DFT results

crystal & symmetry & theory & result \\
\hline
cubic CsPbBr3 & Pm-3m & r²SCAN+D3(BJ) & unit-cell volume 204.8 Å³; number of atoms in the cell 5 \\
Mo$_6$W$_3$Nb & P2$_1$/m, monoclinic & SevenNet-l3i5 (machine-learned potential) & unit-cell volume 323.5 Å³; number of formula units Z 2; volume per atom 16.18 Å³ \\
gadolinium orthogallate & C2/m, monoclinic & SevenNet-l3i5 (machine-learned potential) & unit-cell volume 265.9 Å³; number of atoms in the cell 20; volume per atom 13.29 Å³ \\
PtSn$_3$S$_3$Se$_5$ & P3m1, trigonal & vdW-DF2 & unit-cell volume 321.5 Å³; number of formula units Z 1; volume per atom 26.80 Å³ \\